Computed values

Crystal, Symmetry, Theory, Result
Sc₃AsSe₂, "Immm, orthorhombic", r2SCAN, "RMS atomic displacement (Se, a axis, 298 K) 0.080 Å; Se rms displacement from equilibrium along b, ⟨u_b²⟩^(1/2), at 298 K 0.077 Å; rms displacement of Se along c at 298 K 0.079 Å"
Fe₂RbS₃, "Cmcm, orthorhombic", r2SCAN, "RMS atomic displacement (S, a axis, 298 K) 0.138 Å; S rms displacement from equilibrium along b, ⟨u_b²⟩^(1/2), at 298 K 0.163 Å; rms displacement of S along c at 298 K 0.116 Å"
orthorhombic ruthenium sesquisilicide, -, r2SCAN, "RMS atomic displacement (Ru, a axis, 298 K) 0.050 Å; Ru rms displacement from equilibrium along b, ⟨u_b²⟩^(1/2), at 298 K 0.052 Å; rms displacement of Ru along c at 298 K 0.048 Å; RMS atomic displacement (Si, a axis, 298 K) 0.085 Å; Si rms displacement from equilibrium along b, ⟨u_b²⟩^(1/2), at 298 K 0.088 Å; rms displacement of Si along c at 298 K 0.069 Å"
HgMgSi₂P₄, "I4̄, tetragonal", r2SCAN, rms displacement of P along c at 298 K 0.092 Å; 298 K rms displacement ⟨u_⊥c²⟩^(1/2) of phosphorus atoms 0.086 Å
double perovskite UZnSr₂O₆, -, r2SCAN, "RMS atomic displacement (Sr, a axis, 298 K) 0.090 Å; Sr rms displacement from equilibrium along b, ⟨u_b²⟩^(1/2), at 298 K 0.094 Å; rms displacement of Sr along c at 298 K 0.089 Å; RMS atomic displacement (Zn, a axis, 298 K) 0.082 Å; Zn rms displacement from equilibrium along b, ⟨u_b²⟩^(1/2), at 298 K 0.081 Å; rms displacement of Zn along c at 298 K 0.079 Å"
sodium hexachlorotitanate(III), "P2₁/c, monoclinic", r²SCAN+U, "RMS atomic displacement (Cl, a axis, 298 K) 0.158 Å; Cl rms displacement from equilibrium along b, ⟨u_b²⟩^(1/2), at 298 K 0.151 Å; rms displacement of Cl along c at 298 K 0.162 Å"
RuAlBiO₆, "P4₂nm, tetragonal", r2SCAN, rms displacement of Bi along c at 298 K 0.049 Å; 298 K rms displacement ⟨u_⊥c²⟩^(1/2) of bismuth atoms 0.058 Å; rms displacement of Al along c at 298 K 0.055 Å; 298 K rms displacement ⟨u_⊥c²⟩^(1/2) of aluminum atoms 0.066 Å; rms displacement of Ru along c at 298 K 0.045 Å; 298 K rms displacement ⟨u_⊥c²⟩^(1/2) of ruthenium atoms 0.051 Å
alpha-sodium ferrite, -, r²SCAN+U, rms displacement of Na along c at 298 K 0.083 Å; 298 K rms displacement ⟨u_⊥c²⟩^(1/2) of sodium atoms 0.091 Å; rms displacement of Fe along c at 298 K 0.071 Å; 298 K rms displacement ⟨u_⊥c²⟩^(1/2) of iron atoms 0.062 Å; rms displacement of O along c at 298 K 0.072 Å; 298 K rms displacement ⟨u_⊥c²⟩^(1/2) of oxygen atoms 0.070 Å
NiIrSbO6, P42nm, r²SCAN+U, rms displacement of O along c at 298 K 0.061 Å; 298 K rms displacement ⟨u_⊥c²⟩^(1/2) of oxygen atoms 0.074 Å
SrAs₂O₆, "P3̄1m, trigonal", r2SCAN, rms displacement of Sr along c at 298 K 0.069 Å; 298 K rms displacement ⟨u_⊥c²⟩^(1/2) of strontium atoms 0.088 Å; rms displacement of As along c at 298 K 0.070 Å; 298 K rms displacement ⟨u_⊥c²⟩^(1/2) of arsenic atoms 0.055 Å; rms displacement of O along c at 298 K 0.082 Å; 298 K rms displacement ⟨u_⊥c²⟩^(1/2) of oxygen atoms 0.075 Å
stillwellite-type barium borophosphate, -, r2SCAN, rms displacement of O along c at 298 K 0.091 Å; 298 K rms displacement ⟨u_⊥c²⟩^(1/2) of oxygen atoms 0.103 Å
GaFeCaO₄, "Cmcm, orthorhombic", r²SCAN+U, "RMS atomic displacement (Ca, a axis, 298 K) 0.082 Å; Ca rms displacement from equilibrium along b, ⟨u_b²⟩^(1/2), at 298 K 0.086 Å; rms displacement of Ca along c at 298 K 0.074 Å; RMS atomic displacement (Fe, a axis, 298 K) 0.086 Å; Fe rms displacement from equilibrium along b, ⟨u_b²⟩^(1/2), at 298 K 0.075 Å; rms displacement of Fe along c at 298 K 0.081 Å"
HgAg₂GeTe₃Se, "Cm, monoclinic", r²SCAN+rVV10, "RMS atomic displacement (Se, a axis, 298 K) 0.123 Å; Se rms displacement from equilibrium along b, ⟨u_b²⟩^(1/2), at 298 K 0.154 Å"
CuCaSF, "P4/nmm, tetragonal", r2SCAN, rms displacement of F along c at 298 K 0.098 Å; 298 K rms displacement ⟨u_⊥c²⟩^(1/2) of fluorine atoms 0.089 Å
MoMg₃N₄, "C2/m, monoclinic", r2SCAN, "RMS atomic displacement (N, a axis, 298 K) 0.076 Å; N rms displacement from equilibrium along b, ⟨u_b²⟩^(1/2), at 298 K 0.071 Å; rms displacement of N along c at 298 K 0.073 Å"
GaMgAgSe₃, "Cm, monoclinic", r²SCAN+rVV10, "RMS atomic displacement (Ga, a axis, 298 K) 0.119 Å; Ga rms displacement from equilibrium along b, ⟨u_b²⟩^(1/2), at 298 K 0.119 Å; rms displacement of Ga along c at 298 K 0.123 Å; RMS atomic displacement (Se, a axis, 298 K) 0.125 Å; Se rms displacement from equilibrium along b, ⟨u_b²⟩^(1/2), at 298 K 0.136 Å; rms displacement of Se along c at 298 K 0.127 Å"